DFT results

| crystal | symmetry | method | result |
|---|---|---|---|
| NaB$_3$SeO$_7$ | P2$_1$/c | r2SCAN | nearest neighbours (B–O) 1.35 Å; nearest neighbours (Se–O) 1.63 Å; nearest neighbours (Na–O) 2.38 Å |
| Au$_2$Pd$_3$Ta | Cmmm | r2SCAN | nearest neighbours (Ta–Pd) 2.74 Å; nearest neighbours (Pd–Au) 2.77 Å |
| RhCa$_2$BaO$_5$ | Immm | r2SCAN | nearest neighbours (Rh–O) 1.89 Å; nearest neighbours (Ca–O) 2.30 Å; nearest neighbours (Ba–O) 2.88 Å |
| Ag$_2$SrSiSe$_2$S$_2$ | C2 | r2SCAN | nearest neighbours (Si–S) 2.13 Å; nearest neighbours (Si–Se) 2.28 Å; nearest neighbours (Ag–S) 2.50 Å; nearest neighbours (Sr–Se) 3.21 Å |